DFT results

Ta2MoAu in P4/mmm, tetragonal was studied in r2SCAN (remark: metallic, and in good metals electrons carry most of the heat), where its Pugh ratio (K/G) equals 3.08, its P-wave velocity V_P equals 4.48 km/s, its shear sound velocity equals 2.13 km/s, its average sound velocity equals 2.40 km/s, its Debye temp. equals 277 K and its amorphous limit of the lattice thermal conductivity equals 0.73 W m⁻¹ K⁻¹.